{"compound": "GeSi₅", "space_group": "C2/m", "method": "GFN1-xTB (tight binding)", "volume of the conventional unit cell [Å³]": 536.4, "number of formula units Z": 4}
{"compound": "CaInScSe₃", "space_group": "Cmcm", "method": "MACE-MPA-0 (machine-learned potential)", "volume of the conventional unit cell [Å³]": 668.3, "number of formula units Z": 4}
{"compound": "dhcp palladium", "method": "MEAM (force field)", "volume of the conventional unit cell [Å³]": 58.87, "number of atoms in the cell": 4}
{"compound": "GaHgSe", "space_group": "P-6m2", "method": "DFT (PBEsol)", "volume of the conventional unit cell [Å³]": 159.0, "number of atoms in the cell": 6, "volume per atom [Å³]": 26.50}
{"compound": "Ag₂AuY₃", "space_group": "P-3m1", "method": "r2SCAN meta-GGA", "volume of the conventional unit cell [Å³]": 141.0, "number of formula units Z": 1}
{"compound": "CuZn2InSe4", "space_group": "I-42m", "method": "r2SCAN meta-GGA", "volume of the conventional unit cell (Z = 2) [Å³]": 378.1}
{"compound": "Ru3Nb3CN5", "space_group": "P4mm", "method": "PET-OMat-S (machine-learned potential)", "volume of the conventional unit cell [Å³]": 126.1, "number of atoms in the cell": 12, "volume per atom [Å³]": 10.51}
{"compound": "Co₂Lu₂LaB₂O₃", "space_group": "I4/mmm", "method": "r2SCAN meta-GGA", "volume of the conventional unit cell (Z = 2) [Å³]": 247.7}